Simulation summary

Calculations on Co2HfSi2 (I4/mmm, no. 139) with r2SCAN yield a cell volume V (Z = 2) of 130.7 Å³.
With TM, we obtain for TlPtPO6 (P312) a cell volume V of 99.94 Å³, a number of atoms in the cell of 9 and a volume per atom of 11.10 Å³.
With OFR2, we obtain for vacancy-ordered double perovskite Rb2SnBr6 a cell volume V of 1182 Å³, a number of formula units Z of 4 and a volume per atom of 32.84 Å³.
Calculations on Hf4Pd (I4/mmm) with PBEsol yield a cell volume V of 199.4 Å³ and a number of formula units Z of 2.
Calculations on SrAlP2O8 (C2/m) with r2SCAN yield a cell volume V (Z = 2) of 296.2 Å³.
With PET-OMAD-S+D3(BJ) (machine-learned potential), we obtain for Sn3TiS4Se4 (P-3m1, no. 164) a cell volume V (12 atoms) of 257.9 Å³.
With r2SCAN, we obtain for K2SrSi4 (Ima2, no. 46) a cell volume V (Z = 8) of 1630 Å³ and a volume per atom of 29.10 Å³.
Calculations on Zn3SeC3 (P-6m2, no. 187) with vdW-DF3-opt2 yield a cell volume V of 90.71 Å³ and a number of formula units Z of 1.